{"formula": "cubic NiAl(111)/monoclinic AlNbO₄(001)", "xc": "r2SCAN+rVV10", "remark": "this method failed a lab check: work of separation", "W_sep [J m-2]": 0.91}
{"formula": "cubic ZnSe(111)B/rhombohedral Sb₂TeSe₂(0001), fit 2", "xc": "r2SCAN+rVV10", "W_sep [J m-2]": 0.430, "shortest film–substrate distance [Å]": 2.61}
{"formula": "cubic ZrN(100)/hexagonal NbN(10-10)", "xc": "r2SCAN+rVV10", "W_sep [J m-2]": 2.27, "shortest film–substrate distance [Å]": 2.26, "ΔΦ (ZrN relative to NbN) [eV]": -3.39}
{"formula": "Fm-3m TaN(100) on P63/mmc La(0001)", "xc": "r2SCAN+rVV10", "W_sep [J m-2]": 2.41, "shortest film–substrate distance [Å]": 2.54, "ΔΦ (TaN relative to La) [eV]": -0.43}
{"formula": "cubic RuS₂(100)/tetragonal SrMoO₄(001)", "xc": "r2SCAN+rVV10", "W_sep [J m-2]": 1.26, "shortest film–substrate distance [Å]": 2.23, "interface dipole (ID) [eV]": 0.76}
{"formula": "cubic TiN(100)/simple cubic Po(100)", "xc": "r2SCAN+rVV10", "W_sep [J m-2]": 1.17, "shortest film–substrate distance [Å]": 3.01, "ΔΦ (TiN relative to Po) [eV]": -1.73}
{"formula": "tetragonal CdSnAs₂(101)/TiO₂(100) (P4₂/mnm)", "xc": "r2SCAN+rVV10", "W_sep [J m-2]": 0.335, "shortest film–substrate distance [Å]": 2.28, "interface dipole (ID) [eV]": -0.612}
{"formula": "I41md NbP(101) on Fm-3m Cu(111), fit 4", "xc": "r2SCAN+rVV10", "W_sep [J m-2]": 2.94, "shortest film–substrate distance [Å]": 2.17, "ΔΦ (NbP relative to Cu) [eV]": -0.435}
{"formula": "chalcopyrite AgAlTe₂(110)/tetragonal CdZnTe₂(112) [zincblende (110)], fit 2", "xc": "r2SCAN+rVV10", "W_sep [J m-2]": 0.79, "shortest cross-interface distance d_min [Å]": 2.62, "interfacial dipole step Δ_dip [eV]": 0.12}
{"formula": "monoclinic Ga₂O₃(100)/orthorhombic SiS₂(100)", "xc": "r2SCAN+rVV10", "W_sep [J m-2]": 0.20, "shortest film–substrate distance [Å]": 2.86, "interface dipole (ID) [eV]": 0.46}
{"formula": "B1 HoS(100)/Cu3Au-type NbIr₃(100)", "xc": "r2SCAN+rVV10", "W_sep [J m-2]": 3.52, "shortest film–substrate distance [Å]": 2.64, "ΔΦ (HoS relative to NbIr₃) [eV]": -2.67}
{"formula": "I4/mmm Sm2O2Te(103) on Fm-3m CsF(110)", "xc": "r2SCAN+rVV10", "W_sep [J m-2]": 0.630, "shortest film–substrate distance [Å]": 2.31, "interface dipole (ID) [eV]": 2.96}
{"formula": "MgCu2-type ScNi₂(111)/hexagonal TaS₂(0001)", "xc": "r2SCAN+rVV10", "W_sep [J m-2]": 2.77, "shortest film–substrate distance [Å]": 2.15, "ΔΦ (ScNi₂ relative to TaS₂) [eV]": -2.34}
{"formula": "Pnma Nb2C(100) on Pnma Ni2Si(001)", "xc": "r2SCAN+rVV10", "W_sep [J m-2]": 4.56, "shortest film–substrate distance [Å]": 1.97, "ΔΦ (Nb₂C relative to Ni₂Si) [eV]": -1.26}
{"formula": "Al₃Sc(111) on top of B-terminated aluminium diboride-type ZrB₂(0001)", "xc": "r2SCAN+rVV10", "W_sep [J m-2]": 3.92, "effective work of adhesion min(W_sep, 2γ_metal) [J m-2]": 3.00, "contact angle [°]": 0, "interfacial separation [Å]": 1.89}
{"formula": "Ru(0001) on ZrC(110) (rock salt structure)", "xc": "r2SCAN+rVV10", "W_sep [J m-2]": 4.97, "effective work of adhesion min(W_sep, 2γ_metal) [J m-2]": 4.97, "interfacial separation [Å]": 1.57}
{"formula": "cubic CaS(100)/B1 MgO(100)", "xc": "r2SCAN+rVV10", "W_sep [J m-2]": 0.417, "shortest film–substrate distance [Å]": 2.63, "interface dipole (ID) [eV]": 0.288}
{"formula": "rhombohedral NaTlO₂(10-11)/hexagonal AlN(10-10)", "xc": "r2SCAN+rVV10", "W_sep [J m-2]": 1.58, "shortest film–substrate distance [Å]": 1.79, "interface dipole (ID) [eV]": -1.52}
{"formula": "orthorhombic SrV₂O₆(100)/rhombohedral Ca₂AsI(0001)", "xc": "r2SCAN+rVV10", "W_sep [J m-2]": 0.492, "shortest film–substrate distance [Å]": 2.28, "interface dipole (ID) [eV]": 1.47}
{"formula": "I4/m Ta4N5(001) on Fm-3m NaF(100)", "xc": "r2SCAN+rVV10", "remark": "this method failed a lab check: work of separation", "W_sep [J m-2]": 0.630}
{"formula": "orthorhombic TlAgTe(101)/ferroelectric orthorhombic HfO₂(210)", "xc": "r2SCAN+rVV10", "W_sep [J m-2]": 0.92, "shortest film–substrate distance [Å]": 2.48, "interface dipole (ID) [eV]": -0.18}
{"formula": "tetragonal FePt(001)/trigonal Sm₂O₂Se(01-11)", "xc": "r2SCAN+rVV10", "remark": "this method failed a lab check: work of separation", "W_sep [J m-2]": 1.49}
{"formula": "tetragonal SrNb₄O₆(001)/trirutile-type MgTa₂O₆(100)", "xc": "r2SCAN+rVV10", "remark": "this method failed a lab check: work of separation", "W_sep [J m-2]": 1.25}
{"formula": "P4/mmm TiAl(101) on P63/mmc V2AlC(0001)", "xc": "r2SCAN+rVV10", "W_sep [J m-2]": 5.16, "shortest film–substrate distance [Å]": 2.72, "ΔΦ (TiAl relative to V₂AlC) [eV]": -0.49}